First-principles data

| compound | space group | case | method | remark | result |
|---|---|---|---|---|---|
| monoclinic HfO2 | P21/c, no. 14 | Al–Ti defect pair (Al_Hf–Ti_Hf) | HSE06 | the host may rearrange around Al_Hf–Ti_Hf(+1); the host may rearrange around Al_Hf(+1) | complex binding energy for Al_Hf^{+1} + Ti_Hf^{0} → (Al_Hf-Ti_Hf)^{+1} (positive if bound) 0.24 eV |
| WSeTe on CdPSe3 | - | - | HSE06 with r²SCAN's spin-orbit shift | - | calculated band gap of the bottom layer 2.368 eV; calculated band gap of the top layer 1.493 eV |
| Zr2N | I41/amd | - | r2SCAN | - | formation energy from the elements -1.4 eV/atom |
| tetragonal PdPtSi2Sr | I-4m2, no. 119 | Sr 3d5/2 core electrons | HSE06 | - | core-level binding energy referenced to the Fermi level 131.27 eV |
| orthorhombic IrNi14Zn | Amm2, no. 38 | - | r2SCAN | - | Fermi-level DOS projected onto Ni 3d orbitals (per eV per Ni atom) 1.12; Fermi-level DOS projected onto Ir 5d orbitals (per eV per Ir atom) 0.87; Fermi-level DOS projected onto Zn 3d orbitals (per eV per Zn atom) 0.023 |
| monoclinic Cd2ClI5Mn | Cm, no. 8 | - | rVV10 | - | softest optical mode frequency at q = 0 (negative if unstable) 31.38 cm⁻¹ |
| trigonal Be2HgMgTe4 | P3m1, no. 156 | with the lattice vectors of CdHgBe2Te4 | HSE06 | - | calculated direct gap E_g,dir 1.551 eV |
| (011)-oriented orthorhombic SiTe2Y3 surface | Immm, no. 71 | outermost layer half a layer of Te, subsurface Y | r²SCAN+rVV10 | - | workfunction 3.8 eV |
| monoclinic AgO2Pt | P2/m, no. 10 | - | r2SCAN | - | calculated volume deformation potential of the minimum direct band gap -1.90 eV; bulk modulus of elasticity 139 GPa |
| orthorhombic BiF11Mo2 | Ibam, no. 72 | - | r²SCAN+U | - | E_hull 14 meV/atom; ρ 5.02 g cm⁻³; formation energy E_f calculated with spin–orbit coupling (SOC) -2.612 eV/atom |
| tetragonal LaOBr(001)/monoclinic TiS3(001) interface, coincidence cell 2 | - | - | r²SCAN+rVV10 | - | W_sep 0.230 J/m^2; shortest interatomic distance across the interface 3.41 Å; interface dipole barrier 0.0295 eV |
| monoclinic O5PV | C2/m, no. 12 | - | r²SCAN + spin-orbit coupling | - | spin splitting ΔE_VB 0.00 meV; valence-band linear Rashba/Dresselhaus spin-splitting coefficient 0.00 eV Å; magnitude of the conduction-band spin splitting 0.00 meV; spin-splitting strength α in the conduction band 0.00 eV Å |